Nb6FePt (Pm-3) was studied in DFT-r2SCAN, where its E above hull equals 21 meV per atom, its cohesive energy of the solid equals 6.35 eV/atom, its electronic density of states at the Fermi level N(E_F) equals 0.70 per eV per atom, its bare Sommerfeld coefficient equals 13.28 mJ/(mol K²), its ρ_calc equals 9.87 g/cm³ and its formation energy with SOC equals -0.241 eV/atom.

Within DFT-r2SCAN, Ni2Fe3 (Immm) is found to have an E above hull of 37 meV per atom, a cohesive energy of the solid of 4.71 eV/atom, an electronic density of states at the Fermi level N(E_F) of 0.64 per eV per atom, a bare Sommerfeld coefficient of 7.50 mJ/(mol K²) and a ρ_calc of 8.29 g/cm³.

Within DFT-r2SCAN, Sc5P3 (P63/mcm) is found to have an E above hull of 18 meV per atom, a cohesive energy of the solid of 5.10 eV/atom, an electronic density of states at the Fermi level N(E_F) of 0.65 per eV per atom, a bare Sommerfeld coefficient of 12.24 mJ/(mol K²) and a ρ_calc of 3.67 g/cm³.

GaFe6Si (P4/mmm) was studied in DFT-r2SCAN, where its E above hull equals 35 meV per atom, its cohesive energy of the solid equals 4.57 eV/atom, its electronic density of states at the Fermi level N(E_F) equals 0.59 per eV per atom, its bare Sommerfeld coefficient equals 11.04 mJ/(mol K²) and its ρ_calc equals 7.65 g/cm³.

Mo3Ta2Ti (P4/mmm) was studied in DFT-r2SCAN, where its E above hull equals 49 meV per atom, its cohesive energy of the solid equals 6.37 eV/atom, its electronic density of states at the Fermi level N(E_F) equals 1.09 per eV per atom, its bare Sommerfeld coefficient equals 15.36 mJ/(mol K²), its ρ_calc equals 11.81 g/cm³ and its formation energy with SOC equals -0.129 eV/atom.

Within DFT-r2SCAN, CoZrY (P21/m) is found to have an E above hull of 161 meV per atom, a cohesive energy of the solid of 4.90 eV/atom, an electronic density of states at the Fermi level N(E_F) of 0.80 per eV per atom, a bare Sommerfeld coefficient of 5.61 mJ/(mol K²) and a ρ_calc of 5.97 g/cm³.

Within DFT-r2SCAN, Sn4AgCu (C2/c) is found to have an E above hull of 165 meV per atom, a cohesive energy of the solid of 3.14 eV/atom, an electronic density of states at the Fermi level N(E_F) of 0.39 per eV per atom, a bare Sommerfeld coefficient of 5.52 mJ/(mol K²), a ρ_calc of 7.51 g/cm³ and a formation energy with SOC of 0.169 eV/atom.

Within DFT-r2SCAN, AlPtY (Pnma) is found to have an E above hull of 0.0 meV per atom, a cohesive energy of the solid of 5.71 eV/atom, an electronic density of states at the Fermi level N(E_F) of 0.47 per eV per atom, a bare Sommerfeld coefficient of 3.33 mJ/(mol K²), a ρ_calc of 8.78 g/cm³ and a formation energy with SOC of -1.235 eV/atom.

Within DFT-r2SCAN, Rh3Zr7 (P63mc) is found to have an E above hull of 0.0 meV per atom, a cohesive energy of the solid of 6.15 eV/atom, an electronic density of states at the Fermi level N(E_F) of 0.95 per eV per atom, a bare Sommerfeld coefficient of 22.3 mJ/(mol K²) and a ρ_calc of 7.54 g/cm³.

K4PaPu3Te8 (R-3m) was studied in r2SCAN+rVV10, where its E above hull equals 0.0 meV per atom, its cohesive energy of the solid equals 4.01 eV/atom, its electronic density of states at the Fermi level N(E_F) equals 0.71 per eV per atom, its bare Sommerfeld coefficient equals 26.6 mJ/(mol K²), its ρ_calc equals 6.05 g/cm³ and its formation energy with SOC equals -1.374 eV/atom.

Within DFT-r2SCAN, FeMnSc (Imma) is found to have an E above hull of 91 meV per atom, a cohesive energy of the solid of 4.03 eV/atom, an electronic density of states at the Fermi level N(E_F) of 1.05 per eV per atom, a bare Sommerfeld coefficient of 7.41 mJ/(mol K²) and a ρ_calc of 5.55 g/cm³.

Pt6PdFe3 (P21/m) was studied in DFT-r2SCAN, where its E above hull equals 20 meV per atom, its cohesive energy of the solid equals 5.49 eV/atom, its electronic density of states at the Fermi level N(E_F) equals 0.64 per eV per atom, its bare Sommerfeld coefficient equals 15.1 mJ/(mol K²), its ρ_calc equals 16.57 g/cm³ and its formation energy with SOC equals -0.255 eV/atom.

IrRhLa2Ge4 (Amm2) was studied in DFT-r2SCAN, where its E above hull equals 1 meV per atom, its cohesive energy of the solid equals 5.41 eV/atom, its electronic density of states at the Fermi level N(E_F) equals 0.45 per eV per atom, its bare Sommerfeld coefficient equals 8.40 mJ/(mol K²), its ρ_calc equals 8.63 g/cm³ and its formation energy with SOC equals -0.910 eV/atom.

Within DFT-r2SCAN, BaIrIn3 (I4mm) is found to have an E above hull of 55 meV per atom, a cohesive energy of the solid of 3.71 eV/atom, an electronic density of states at the Fermi level N(E_F) of 0.63 per eV per atom, a bare Sommerfeld coefficient of 7.40 mJ/(mol K²), a ρ_calc of 8.33 g/cm³ and a formation energy with SOC of -0.436 eV/atom.

Within r2SCAN+rVV10, CsEuS2 (R-3m) is found to have an E above hull of 30 meV per atom, a cohesive energy of the solid of 4.19 eV/atom, an electronic density of states at the Fermi level N(E_F) of 0.66 per eV per atom, a bare Sommerfeld coefficient of 6.20 mJ/(mol K²) and a ρ_calc of 4.78 g/cm³.

Within DFT-r2SCAN, Nb3TiGe2C2 (P3m1) is found to have an E above hull of 25 meV per atom, a cohesive energy of the solid of 6.53 eV/atom, an electronic density of states at the Fermi level N(E_F) of 0.51 per eV per atom, a bare Sommerfeld coefficient of 9.60 mJ/(mol K²) and a ρ_calc of 7.30 g/cm³.